Q: What does r²SCAN give for MgNi5P2 in Immm?
A: The energy above hull is 27 meV/atom, the cohesive energy is 4.47 eV/atom, the states at Fermi level is 0.59 per eV per atom, the unenhanced Sommerfeld coefficient is 11.12 mJ/(mol K²) and the density is 6.52 g/cm³.

Task: estimate the r2SCAN+rVV10 result for AgTe2Se4 in P-1.
Answer: energy above hull 65 meV/atom, cohesive energy 2.69 eV/atom, states at Fermi level 0.38 per eV per atom, unenhanced Sommerfeld coefficient 6.23 mJ/(mol K²), density 6.01 g/cm³ and formation energy with spin-orbit coupling 0.023 eV/atom

Task: estimate the r²SCAN result for Mg3Rh2P2 in Pbcm.
Answer: energy above hull 20 meV/atom, cohesive energy 4.03 eV/atom, states at Fermi level 0.29 per eV per atom, unenhanced Sommerfeld coefficient 4.76 mJ/(mol K²) and density 4.97 g/cm³

Task: estimate the r²SCAN result for SrRhPdP2 in I-4m2.
Answer: energy above hull 119 meV/atom, cohesive energy 4.52 eV/atom, states at Fermi level 0.61 per eV per atom, unenhanced Sommerfeld coefficient 7.25 mJ/(mol K²) and density 7.00 g/cm³